- Nb0.3Mo0.7: Sommerfeld coefficient (measured) 1.46 mJ/(mol K²)
- U: Sommerfeld coefficient (measured) 9.1 mJ/(mol K²)
- UCd11 (C/T extrapolated to 0 K): Sommerfeld coefficient (measured) 840 mJ/(mol K²)
- Ce2Au3Sn6 (Cmcm, polycrystal, La2Zn3Ge6 type, from C/T fit at 6-10 K, above the Néel temperature): Sommerfeld coefficient (measured) 700 mJ/(mol K²)
- CeCu2Si2 (I4/mmm, ThCr2Si2 type, heavy fermion state, low temperature): Sommerfeld coefficient (measured) 1100 mJ/(mol K²)
- U0.80La0.20Al2 (Fd-3m, MgCu2 type (C15), spin-fluctuation enhanced, fit including T^3 ln T term): Sommerfeld coefficient (measured) 214.71 mJ/(mol K²)
- C8Cs: Sommerfeld coefficient (measured) 5.67 mJ/(mol K²)